Simulation summary

* double perovskite NaLaMgTeO6: DFT-r2SCAN field gradient Vzz (Te) -2.65 ×10²¹ V/m², field gradient's asymmetry (Te) 0.11
* Ba6Bi2PTe (P2_1/c): r2SCAN+rVV10 field gradient Vzz (Te) -6.08 ×10²¹ V/m², field gradient's asymmetry (Te) 0.99
* Ta5Nb2 (I4/mmm): DFT-r2SCAN field gradient Vzz (Nb) -1.23 ×10²¹ V/m², field gradient's asymmetry (Nb) 0.00, quadrupole coupling size (Nb) 9.55 MHz, highest NQR line (Nb) 1.59 MHz
* WMoC (P2_1/c): DFT-r2SCAN field gradient Vzz (C) -0.31 ×10²¹ V/m², field gradient's asymmetry (C) 0.91
* Ba2TaO5 (Pnma): DFT-r2SCAN field gradient Vzz (Ta) -20.0 ×10²¹ V/m², field gradient's asymmetry (Ta) 0.56, quadrupole coupling size (Ta) 1535 MHz, highest NQR line (Ta) 318 MHz
* In2Zr2TiS6 (C2/m): DFT-r2SCAN field gradient Vzz (In) -3.22 ×10²¹ V/m², field gradient's asymmetry (In) 0.24, quadrupole coupling size (In) 60.2 MHz, highest NQR line (In) 9.98 MHz, field gradient Vzz (Zr) -2.00 ×10²¹ V/m², field gradient's asymmetry (Zr) 0.16
* Rb2AuAs (Cmcm): r2SCAN+rVV10 field gradient Vzz (Rb) -2.79 ×10²¹ V/m², field gradient's asymmetry (Rb) 0.67, quadrupole coupling size (Rb) 9.01 MHz, highest NQR line (Rb) 4.83 MHz, field gradient Vzz (As) -10.2 ×10²¹ V/m², field gradient's asymmetry (As) 0.01
* LiBa2Pb6 (Fm-3m): DFT-r2SCAN field gradient Vzz (Li) 0.00 ×10²¹ V/m², field gradient Vzz (Ba) 0.00 ×10²¹ V/m², field gradient Vzz (Pb) 10.2 ×10²¹ V/m², field gradient's asymmetry (Pb) 0.00
* KLaSiTe4 (P2_1): r2SCAN+rVV10 field gradient Vzz (K) 0.79 ×10²¹ V/m², field gradient's asymmetry (K) 0.33, quadrupole coupling size (K) 1.15 MHz, highest NQR line (K) 0.585 MHz, field gradient Vzz (La) -5.59 ×10²¹ V/m², field gradient's asymmetry (La) 0.27
* NaTl2InBr6 (R-3): r2SCAN+rVV10 field gradient Vzz (Na) 0.25 ×10²¹ V/m², field gradient's asymmetry (Na) 0.00, quadrupole coupling size (Na) 0.638 MHz, highest NQR line (Na) 0.319 MHz, field gradient Vzz (Tl) 6.47 ×10²¹ V/m², field gradient's asymmetry (Tl) 0.00
* Sc2Zr4Ti (R3m): DFT-r2SCAN field gradient Vzz (Ti) 2.02 ×10²¹ V/m², field gradient's asymmetry (Ti) 0.00, quadrupole coupling size (Ti) 12.1 MHz, highest NQR line (Ti) 2.59 MHz
* Ta4CuSi (I422): DFT-r2SCAN field gradient Vzz (Ta) -12.7 ×10²¹ V/m², field gradient's asymmetry (Ta) 0.04, quadrupole coupling size (Ta) 976 MHz, highest NQR line (Ta) 209 MHz, field gradient Vzz (Cu) 3.09 ×10²¹ V/m², field gradient's asymmetry (Cu) 0.00